compound & space group & functional & unit cell volume (Z = 2) [Å³] \\
\hline
V3Te2 & I4/mmm & rVV10 & 199.8 \\